DFT results

Crystal; Space group; Case; Theory; Surface energy relative to the bulk and H2 molecules [J/m²]
SnGe2Si2; C2/m; (001) surface, 11.0 Å film, hydrogen-capped; r2SCAN; 0.474